According to r2SCAN, orthorhombic Sc3Se4 [Cmmm, no. 65] has a T_c using a Morel–Anderson pseudopotential μ* of 0.10 of 0.00 K and a T_c using a Morel–Anderson pseudopotential μ* of 0.16 of 0.00 K.

At the r2SCAN level, cubic YMgCu4 [F-43m, no. 216] shows a T_c using a Morel–Anderson pseudopotential μ* of 0.10 of 0.00 K and a T_c using a Morel–Anderson pseudopotential μ* of 0.16 of 0.00 K.

According to r2SCAN, Ca3Ni4Ga4 [I-43m] has a T_c using a Morel–Anderson pseudopotential μ* of 0.10 of 0.00 K and a T_c using a Morel–Anderson pseudopotential μ* of 0.16 of 0.00 K.